According to DFT (r2SCAN), Ag₄Au₂Ga (Cmmm) has a resistivity times mean free path along worst axis of 21.1 ×10⁻¹⁶ Ω m².
At the DFT (r2SCAN) level, Fe₈Al₄C (Pmm2) shows a resistivity times mean free path along worst axis of 93.0 ×10⁻¹⁶ Ω m².
According to r²SCAN+rVV10, Pt₂SbS₆ (C2/m) has a resistivity times mean free path along worst axis of 209 ×10⁻¹⁶ Ω m².
At the DFT (r2SCAN) level, Au6Ge2Sb (C2/m) shows a resistivity times mean free path along worst axis of 12.5 ×10⁻¹⁶ Ω m².
According to DFT (r2SCAN), Sc6Zn5 (Immm) has a resistivity times mean free path along worst axis of 18.0 ×10⁻¹⁶ Ω m².
At the DFT (r2SCAN) level, Y2Ir3Si (P63/mmc) shows a resistivity times mean free path along worst axis of 23.9 ×10⁻¹⁶ Ω m².
At the DFT (r2SCAN) level, CrNi₁₄Cu (P4/mmm) shows a resistivity times mean free path along worst axis of 10.0 ×10⁻¹⁶ Ω m² and a spin polarisation of current of 21 %.
According to DFT (r2SCAN), Mg3Rh3In2 (Pmmm) has a resistivity times mean free path along worst axis of 24.1 ×10⁻¹⁶ Ω m².
According to DFT (r2SCAN), BaAgZnGa2 (I-4m2) has a resistivity times mean free path along worst axis of 15.9 ×10⁻¹⁶ Ω m².
At the DFT (r2SCAN) level, Y₃Rh₄In₄ (Immm) shows a resistivity times mean free path along worst axis of 29.8 ×10⁻¹⁶ Ω m².
At the r²SCAN+rVV10 level, Ca₂Sn₂Bi₃ (C2/m) shows a resistivity times mean free path along worst axis of 190 ×10⁻¹⁶ Ω m².
According to DFT (r2SCAN), Sc₆PdCu₂ (Immm) has a resistivity times mean free path along worst axis of 29.8 ×10⁻¹⁶ Ω m² and a spin polarisation of current of 3 %.
According to DFT (r2SCAN), Pd₂RhGe (Fmmm) has a resistivity times mean free path along worst axis of 19.1 ×10⁻¹⁶ Ω m².
At the DFT (r2SCAN) level, Sr2Au6AlSi (R-3m) shows a resistivity times mean free path along worst axis of 28.6 ×10⁻¹⁶ Ω m².
At the DFT (r2SCAN) level, PdCuAu₂ (P4/mmm) shows a resistivity times mean free path along worst axis of 11.5 ×10⁻¹⁶ Ω m².
According to DFT (r2SCAN), La₂Ni₃PdP₄ (P-4m2) has a resistivity times mean free path along worst axis of 43.6 ×10⁻¹⁶ Ω m².
At the DFT (r2SCAN) level, Mg2Ag8Al (Immm) shows a resistivity times mean free path along worst axis of 19.6 ×10⁻¹⁶ Ω m².
At the DFT (r2SCAN) level, La3PdPt2Pb3 (P-62m) shows a resistivity times mean free path along worst axis of 39.7 ×10⁻¹⁶ Ω m².
At the DFT (r2SCAN) level, La2Pd4Ga3Al (P-4m2) shows a resistivity times mean free path along worst axis of 30.9 ×10⁻¹⁶ Ω m².
At the DFT (r2SCAN) level, Ag2InGa2 (P63/mmc) shows a resistivity times mean free path along worst axis of 20.4 ×10⁻¹⁶ Ω m².
According to r²SCAN+U, Sr₂TiNbO₆ (P4/mmm) has a resistivity times mean free path along worst axis of 22.2 ×10⁻¹⁶ Ω m² and a spin polarisation of current of 19 %.
At the DFT (r2SCAN) level, Zr₂Nb₄Ga₃C₃ (C2/c) shows a resistivity times mean free path along worst axis of 50.9 ×10⁻¹⁶ Ω m².
According to DFT (r2SCAN), Zr₈Sn (I4/mmm) has a resistivity times mean free path along worst axis of 17.5 ×10⁻¹⁶ Ω m².
According to r²SCAN+rVV10, Ag₂TeSe₄ (Pbam) has a resistivity times mean free path along worst axis of 81.8 ×10⁻¹⁶ Ω m².